{"compound": "Ti3Mn2Fe", "space_group": "P4/mmm", "method": "r2SCAN meta-GGA", "bulk modulus [GPa]": 67}
{"compound": "trigonal Fr₂PaCl₆", "space_group": "P3̄m1, no. 164", "method": "r2SCAN+rVV10", "formation energy [eV per atom]": -2.41}
{"compound": "cassiterite (tin(IV) oxide)", "system": "tin-site magnesium", "method": "r2SCAN meta-GGA", "transition level above valence band (0/-1) [eV]": 0.07, "transition level above valence band (-1/-2) [eV]": 0.59}
{"compound": "tetragonal Zr₂Ag₃(110) surface", "space_group": "I4/mmm, no. 139", "system": "9.5 Å thick", "method": "DFT (PBEsol)", "calculated band gap [eV]": 0.00}
{"compound": "tetragonal Ru₄Au₅", "space_group": "I4/mmm, no. 139", "method": "HSEsol", "calculated band gap [eV]": 0.00}
{"compound": "orthorhombic CaLa₃Zn₂", "space_group": "Pmc2₁, no. 26", "method": "r2SCAN meta-GGA", "formation energy [eV per atom]": -0.22}
{"compound": "monoclinic Cs₂NpSnS₄", "space_group": "P2/m, no. 10", "method": "r2SCAN+rVV10", "sizes of spin moments (with spin-orbit coupling, Np) [μB]": 2.83}
{"compound": "orthorhombic Pd₅Zn₂Al", "space_group": "Pbam, no. 55", "method": "r2SCAN meta-GGA", "interband ε2 (0.5 eV)": 59, "interband ε2 (0.75 eV)": 45, "interband ε2 (1 eV)": 49, "interband ε2 (1.25 eV)": 48, "interband ε2 (1.5 eV)": 33, "interband ε2 (2 eV)": 17}